DFT (r2SCAN) gives cristobalite-like BPO4 a largest longitudinal piezoelectric stress coefficient e of 0.27 C/m², a largest longitudinal piezoelectric strain coefficient d of 1.8 pC/N, a largest longitudinal piezoelectric voltage coefficient g of 41.9 mV m/N, a largest piezoelectric shear coefficient of any cut of 5.5 pC/N, a hydrostatic piezoelectric coefficient of 0.0 pC/N and a largest coupling k² of a plate's longitudinal thickness vibration of 0.9 %.